Calculated properties

Q: What does DFT-PBEsol give for zircon-type YbAsO4?
A: The cell volume (24 atoms) is 300.7 Å³.

Q: What does DFT-r2SCAN give for Mg2CdZnTe4 (Cm)?
A: The volume of the unit cell (16 atoms) is 524.5 Å³.

Task: estimate the DFT-r2SCAN result for GdIrIn (P-62m).
Answer: volume of the conventional unit cell 194.1 Å³ and number of atoms in the cell 9

Task: estimate the PET-OMat-S (machine-learned potential) result for V3Mn3Sn2 (P-6m2).
Answer: unit cell volume 116.3 Å³, number of formula units Z 1 and volume per atom 14.53 Å³